Within HSE, BiK3Se3 (space group P213, #198) is found to have a calculated direct band gap of 2.88 eV, a calculated E_gap with SO coupling of 2.46 eV and a calculated minimum direct band gap with spin-orbit coupling of 2.47 eV.